Formula & Symmetry & Theory & Result \\
\hline
KBaOsO4 (potassium barium osmium oxide) & I4mm & r²SCAN & average Bader volume per K atom 17.1 Å³; average Bader volume per Ba atom 23.1 Å³; average Bader volume per Os atom 10.6 Å³; average Bader volume per O atom 13.1 Å³ \\
MgTe2O5 & Pbcn & r²SCAN & average Bader volume per Mg atom 4.8 Å³; average Bader volume per Te atom 17.1 Å³; average Bader volume per O atom 15.5 Å³ \\
Mn3Fe2RhAs3 (manganese iron rhodium arsenide) & Amm2 & r²SCAN & average Bader volume per Mn atom 11.1 Å³; average Bader volume per Fe atom 11.9 Å³; average Bader volume per Rh atom 16.6 Å³; average Bader volume per As atom 17.2 Å³ \\
intermetallic Ru3PtGa4 & Pmmm & r²SCAN & average Bader volume per Ru atom 16.3 Å³; average Bader volume per Pt atom 18.2 Å³; average Bader volume per Ga atom 10.7 Å³ \\
ZnIn2Po4 & I-4 & r²SCAN+rVV10 & average Bader volume per Zn atom 19.2 Å³; average Bader volume per In atom 27.1 Å³; average Bader volume per Po atom 44.7 Å³ \\
ordered In1.75Ga0.25O3 & C2/c & r²SCAN & average Bader volume per In atom 12.3 Å³; average Bader volume per Ga atom 7.6 Å³; average Bader volume per O atom 13.3 Å³ \\
intermetallic Sr3Pt2Cu4 & C2/m & r²SCAN & average Bader volume per Sr atom 18.8 Å³; average Bader volume per Pt atom 30.6 Å³; average Bader volume per Cu atom 20.5 Å³ \\
Sr5Ta4O15 (strontium tantalum oxide) & P-3m1 & r²SCAN & average Bader volume per Sr atom 16.3 Å³; average Bader volume per Ta atom 9.0 Å³; average Bader volume per O atom 13.5 Å³ \\
Co3NiP2 (cobalt nickel phosphide) & Pmc2_1 & r²SCAN & average Bader volume per Co atom 9.6 Å³; average Bader volume per Ni atom 9.9 Å³; average Bader volume per P atom 12.4 Å³ \\
Ta7P4 & C2/m & r²SCAN & average Bader volume per Ta atom 14.6 Å³; average Bader volume per P atom 17.1 Å³ \\
intermetallic Hf2Fe2Co5 & Fmmm & r²SCAN & average Bader volume per Hf atom 13.2 Å³; average Bader volume per Fe atom 12.2 Å³; average Bader volume per Co atom 13.5 Å³ \\
Gd4RhIn & F-43m & r²SCAN & average Bader volume per Gd atom 24.2 Å³; average Bader volume per Rh atom 31.8 Å³; average Bader volume per In atom 34.4 Å³ \\
intermetallic HfMnIn5 & P4/mmm & r²SCAN & average Bader volume per Hf atom 18.3 Å³; average Bader volume per Mn atom 14.5 Å³; average Bader volume per In atom 24.5 Å³ \\
CuSb2Xe4F20 & I-4 & r²SCAN+U+rVV10 & average Bader volume per Cu atom 8.7 Å³; average Bader volume per Sb atom 8.2 Å³; average Bader volume per Xe atom 31.6 Å³; average Bader volume per F atom 15.6 Å³ \\
Np2AuSb4 (neptunium gold antimonide) & P-4m2 & r²SCAN+rVV10 & average Bader volume per Np atom 22.4 Å³; average Bader volume per Au atom 24.7 Å³; average Bader volume per Sb atom 29.5 Å³ \\
intermetallic Sr2Cu2In & Immm & r²SCAN & average Bader volume per Sr atom 21.1 Å³; average Bader volume per Cu atom 24.5 Å³; average Bader volume per In atom 36.4 Å³ \\
CeOF & P4/nmm & r²SCAN+U & average Bader volume per Ce atom 17.8 Å³; average Bader volume per O atom 14.6 Å³; average Bader volume per F atom 14.6 Å³ \\
RbV2SbO8 & C2/m & r²SCAN & average Bader volume per Rb atom 27.1 Å³; average Bader volume per V atom 7.8 Å³; average Bader volume per Sb atom 8.7 Å³; average Bader volume per O atom 17.4 Å³ \\
intermetallic BaSr2In4 & Immm & r²SCAN & average Bader volume per Ba atom 29.8 Å³; average Bader volume per Sr atom 23.7 Å³; average Bader volume per In atom 41.9 Å³ \\
AgCd2GaSe4 (silver cadmium gallium selenide) & Cm & r²SCAN+rVV10 & average Bader volume per Ag atom 23.7 Å³; average Bader volume per Cd atom 21.7 Å³; average Bader volume per Ga atom 15.5 Å³; average Bader volume per Se atom 32.2 Å³ \\
Er4PdGa12 & Im-3m & r²SCAN & average Bader volume per Er atom 16.0 Å³; average Bader volume per Pd atom 20.4 Å³; average Bader volume per Ga atom 18.7 Å³ \\
intermetallic NiRh3Ir3 & P6_3/m & r²SCAN & average Bader volume per Ni atom 9.7 Å³; average Bader volume per Rh atom 13.4 Å³; average Bader volume per Ir atom 15.1 Å³ \\
K2TiO2Se & C2/c & r²SCAN & average Bader volume per K atom 20.6 Å³; average Bader volume per Ti atom 8.3 Å³; average Bader volume per O atom 17.1 Å³; average Bader volume per Se atom 39.8 Å³ \\
C14H17N3 & P-1 & r²SCAN+rVV10 & average Bader volume per C atom 9.6 Å³; average Bader volume per H atom 6.5 Å³; average Bader volume per N atom 18.0 Å³ \\